{"compound": "tetragonal Pt12CuMnTa2", "space_group": "I4/mmm", "method": "SevenNet-0 (machine-learned potential)", "conventional cell volume (32 atoms) [Å³]": 497.5, "volume per atom [Å³]": 15.55}
{"compound": "eta-Ti3N2", "method": "r2SCAN", "conventional cell volume (hexagonal axes, 15 atoms) [Å³]": 167.1}
{"compound": "triclinic PtAg4Se3", "space_group": "P-1", "method": "r²SCAN+rVV10", "conventional cell volume [Å³]": 1562, "number of atoms in the cell": 80}
{"compound": "IrB", "space_group": "I41md", "method": "r2SCAN", "conventional cell volume [Å³]": 84.72, "number of formula units Z": 4, "volume per atom [Å³]": 10.59}
{"compound": "trigonal Ir2SrO6", "space_group": "P-31m", "method": "r2SCAN", "conventional cell volume [Å³]": 126.8, "number of atoms in the cell": 9}
{"compound": "trigonal Pt2YbBa2", "space_group": "P-3m1", "method": "r2SCAN", "conventional cell volume (5 atoms) [Å³]": 184.5}
{"compound": "triclinic TaCsSiSe5", "space_group": "P-1", "method": "r²SCAN+rVV10", "conventional cell volume (16 atoms) [Å³]": 455.5, "volume per atom [Å³]": 28.47}
{"compound": "Ag3FeI6", "space_group": "R-3", "method": "r²SCAN+rVV10", "conventional cell volume (hexagonal axes) [Å³]": 919.5, "number of atoms in the cell": 30}
{"compound": "orthorhombic FeB2", "space_group": "Pmmn", "method": "r2SCAN", "conventional cell volume [Å³]": 45.54, "number of formula units Z": 2}
{"compound": "monoclinic Mo6VNb5Si4", "space_group": "C2", "method": "r2SCAN", "conventional cell volume (32 atoms) [Å³]": 486.3, "volume per atom [Å³]": 15.20}
{"compound": "3R-ZrCl2", "space_group": "R3m", "method": "r²SCAN+rVV10", "conventional cell volume (hexagonal axes, 9 atoms) [Å³]": 192.8}
{"compound": "cubic MoK3F6", "space_group": "Fm-3m", "method": "r²SCAN+U", "conventional cell volume [Å³]": 734.4, "number of formula units Z": 4}
{"compound": "cubic TiSiO4", "space_group": "F-43m", "method": "PET-MAD-S 1.6 (machine-learned potential)", "conventional cell volume (Z = 4) [Å³]": 489.7}
{"compound": "YPS4", "space_group": "I-4", "method": "PET-OMat-S+D3(BJ) (machine-learned potential)", "conventional cell volume (Z = 2) [Å³]": 267.4}
{"compound": "cubic AgCd", "space_group": "Pm-3m", "method": "r2SCAN", "conventional cell volume [Å³]": 37.38, "number of atoms in the cell": 2}
{"compound": "orthorhombic MoZnTeO6", "space_group": "P21212", "method": "r2SCAN", "conventional cell volume (Z = 2) [Å³]": 238.0}
{"compound": "K2TiTaO6", "space_group": "Fm-3m", "method": "MS2", "conventional cell volume [Å³]": 498.8, "number of formula units Z": 4}
{"compound": "tetragonal Pt4Ru", "space_group": "I4/mmm", "method": "PBE", "conventional cell volume [Å³]": 152.3, "number of formula units Z": 2, "volume per atom [Å³]": 15.23}
{"compound": "V2RuB2", "space_group": "Pmmn", "method": "PBEsol", "conventional cell volume (Z = 2) [Å³]": 98.10}
{"compound": "rhombohedral Pb2SeTe", "space_group": "R-3m", "method": "GFN1-xTB (tight binding)", "conventional cell volume (hexagonal axes) [Å³]": 335.2, "number of formula units Z": 3, "volume per atom [Å³]": 27.93}
{"compound": "SrCa5Pt3Li3", "space_group": "Cm", "method": "HSE06", "conventional cell volume [Å³]": 694.0, "number of atoms in the cell": 24, "volume per atom [Å³]": 28.92}
{"compound": "monoclinic Ga4TeS3Se2", "space_group": "Cm", "method": "WC", "conventional cell volume [Å³]": 534.2, "number of formula units Z": 2}
{"compound": "tetragonal ZnLiPSe4", "space_group": "I-4", "method": "PET-MAD-S 1.6 (machine-learned potential)", "conventional cell volume (14 atoms) [Å³]": 349.3, "volume per atom [Å³]": 24.95}
{"compound": "hexagonal Ti6SiSn2", "space_group": "P-62m", "method": "PET-MAD-S 1.6 (machine-learned potential)", "conventional cell volume [Å³]": 161.4, "number of atoms in the cell": 9}
{"compound": "tetragonal Al2S2Se", "space_group": "I41md", "method": "r²SCAN-L", "conventional cell volume (20 atoms) [Å³]": 482.7}
{"compound": "HfSb2", "space_group": "Cmcm", "method": "r²SCAN+rVV10", "conventional cell volume (48 atoms) [Å³]": 1178}
{"compound": "trigonal Co3Pt2Ge2Si3", "space_group": "P3m1", "method": "PBEsol", "conventional cell volume (10 atoms) [Å³]": 148.5}
{"compound": "Li2HfO3", "space_group": "C2/m", "method": "LDA", "conventional cell volume [Å³]": 121.3, "number of atoms in the cell": 12, "volume per atom [Å³]": 10.11}
{"compound": "hexagonal InNaSbH", "space_group": "P63mc", "method": "r2SCAN", "conventional cell volume (8 atoms) [Å³]": 198.5, "volume per atom [Å³]": 24.81}
{"compound": "orthorhombic PdRh2Mo", "space_group": "Pmmn", "method": "r2SCAN", "conventional cell volume [Å³]": 114.2, "number of atoms in the cell": 8}
{"compound": "tetragonal WZn2CdAs4", "space_group": "I-42m", "method": "PBEsol", "conventional cell volume (Z = 2) [Å³]": 376.6, "volume per atom [Å³]": 23.54}
{"compound": "orthorhombic NiYGe2", "space_group": "Cmcm", "method": "r²SCAN+rVV10", "conventional cell volume (16 atoms) [Å³]": 278.4, "volume per atom [Å³]": 17.40}